Q: What does MACE-MPA-0 (machine-learned potential) give for TaPd6Zn (P4/mmm)?
A: The unit cell volume (8 atoms) is 122.9 Å³.

Task: estimate the PBE+D3(BJ) result for SnCuO2 (P4mm).
Answer: unit cell volume 61.15 Å³ and number of formula units Z 1